Calculated properties

VGeAs (#107) / PET-OMat-S (machine-learned potential) / lowest optical phonon at the zone centre (negative if imaginary) 163.0 cm⁻¹
EuAg5 (#216) / MACE-MPA-0 (machine-learned potential) / lowest optical phonon at the zone centre (negative if imaginary) 42.92 cm⁻¹